DFT results

r²SCAN+rVV10 predicts that CsRbSnSe3 (C2/m) has a unit cell volume (24 atoms) of 899.5 Å³.